DFT results

Task: estimate the Boltzmann equation in r²SCAN+U result for CmVO4 in P2_1/c, No. 14 (temperature: 300) (remark: without scattering by spins).
Answer: average lattice thermal conductivity at 300 K (r2SCAN+U) 2.13 W/(m·K), r2SCAN+U BTE phonon thermal conductivity κ_ph in the direction of poorest heat conduction at 300 K 1.94 W/(m·K) and ratio of maximum to minimum directional lattice thermal conductivity at 300 K from the Boltzmann transport equation with r2SCAN+U 1.24